Calculations on zinc-blende CdSe in F-43m with AM05+U yield a cell volume (Z = 4) of 228.3 Å³.
Calculations on CdAlBS4 in I-4 with r²SCAN+rVV10 yield a conventional cell volume of 267.7 Å³, a number of formula units Z of 2 and a volume per atom of 19.12 Å³.